{"compound": "dhcp FeH", "space_group": "#194", "method": "r2SCAN", "intraband plasma frequency [eV]": 5.26, "RMS Fermi velocity [×10⁵ m/s]": 3.87, "resistivity–mean free path product (ρλ) [×10⁻¹⁶ Ω m²]": 8.78, "plasma frequency along the direction where it is lowest [eV]": 4.69, "maximum Drude plasma frequency [eV]": 6.25, "resistivity × MFP along the best axis [×10⁻¹⁶ Ω m²]": 7.54}
{"compound": "Ca4RuAg", "space_group": "#15", "method": "r2SCAN", "intraband plasma frequency [eV]": 2.56, "RMS Fermi velocity [×10⁵ m/s]": 3.66, "resistivity–mean free path product (ρλ) [×10⁻¹⁶ Ω m²]": 28.8, "plasma frequency along the direction where it is lowest [eV]": 2.11, "maximum Drude plasma frequency [eV]": 3.10, "resistivity × MFP along the best axis [×10⁻¹⁶ Ω m²]": 20.3}
{"compound": "K2Al(IO3)6", "space_group": "#148", "method": "r2SCAN", "intraband plasma frequency [eV]": 0.47, "RMS Fermi velocity [×10⁵ m/s]": 0.70, "resistivity–mean free path product (ρλ) [×10⁻¹⁶ Ω m²]": 184, "plasma frequency along the direction where it is lowest [eV]": 0.33, "maximum Drude plasma frequency [eV]": 0.52, "resistivity × MFP along the best axis [×10⁻¹⁶ Ω m²]": 156}
{"compound": "Nb2MnPd", "space_group": "P4/mmm", "method": "r2SCAN", "intraband plasma frequency [eV]": 4.32, "RMS Fermi velocity [×10⁵ m/s]": 5.13, "resistivity–mean free path product (ρλ) [×10⁻¹⁶ Ω m²]": 14.1, "plasma frequency along the direction where it is lowest [eV]": 2.14, "maximum Drude plasma frequency [eV]": 5.08, "resistivity × MFP along the best axis [×10⁻¹⁶ Ω m²]": 10.3}